Within GFN1-xTB (tight binding), GeSiC (Imm2) is found to have a cell volume (Z = 4) of 184.7 Å³.

Within PET-OMAD-S (machine-learned potential), ordered Cs1.5Rb0.5Te (P-4m2) is found to have a cell volume of 329.7 Å³ and a number of atoms in the cell of 6.

LiGa2Al (P4/mmm) was studied in r²SCAN, where its cell volume (Z = 1) equals 62.84 Å³.

Within SevenNet-l3i5+D3(BJ) (machine-learned potential), Cs3AuO (P63/mmc) is found to have a cell volume (10 atoms) of 364.0 Å³.

Within GGA-PBEsol, InGa4AsSb4 (R3m) is found to have a cell volume (hexagonal axes) of 855.8 Å³ and a number of formula units Z of 3.

Within GGA-PBEsol, vacancy-ordered double perovskite Cs2SnCl6 (Fm-3m) is found to have a cell volume of 1110 Å³ and a number of atoms in the cell of 36.

CaGeTe2 (Pm) was studied in r²SCAN+rVV10, where its cell volume (Z = 1) equals 122.0 Å³ and its volume per atom equals 30.51 Å³.

Within r²SCAN, TiHfMoSi6 (P2) is found to have a cell volume (Z = 1) of 129.5 Å³.

AsTeO4Br (P21/m) was studied in r²SCAN+rVV10, where its cell volume (14 atoms) equals 245.3 Å³.

half-Heusler TaPtGa was studied in GGA-PBEsol, where its cell volume (Z = 4) equals 215.3 Å³ and its volume per atom equals 17.94 Å³.

Ca2AuP (Cm) was studied in PBEsol+D3(BJ), where its cell volume (Z = 2) equals 198.4 Å³.

CdO (P4/nmm) was studied in DFT-LDA, where its cell volume equals 48.05 Å³ and its number of atoms in the cell equals 4.